DFT results

Ca₄RhAg₃ [R3̄m]
functional: r²SCAN
remark: metallic, and in good metals electrons carry most of the heat
ratio of bulk to shear moduli (K/G): 2.25
longitudinal elastic wave velocity (vl): 3.81 km/s
transverse sound velocity: 2.01 km/s
vm: 2.25 km/s
Debye temperature TD: 234 K
minimum phonon thermal conductivity: 0.53 W/m-K

MoSiO4 [I41/amd], no spin
functional: r²SCAN+U
V/N: 11 Å^3/atom

MoMn₂Co₃B₃ [Pmma]
functional: r²SCAN
ΔEf: -0.3 eV/atom

ordered Sb₂Se₀.₇₅S₂.₂₅ [P1̄], n-type conduction
functional: r²SCAN+SOC
Seebeck coefficient at 900 K and a carrier concentration of 1e+18 cm⁻³: -632 μV/K
Seebeck coefficient at 900 K and a carrier concentration of 1e+19 cm⁻³: -437 μV/K
Seebeck coefficient at 900 K and a carrier concentration of 1e+20 cm⁻³: -240 μV/K
Seebeck coefficient at 900 K and a carrier concentration of 1e+21 cm⁻³: -59 μV/K